| crystal | symmetry | theory | unit cell volume [Å³] | number of formula units Z |
|---|---|---|---|---|
| NbPt₄ | I4/m | GGA-PBEsol | 153.4 | 2 |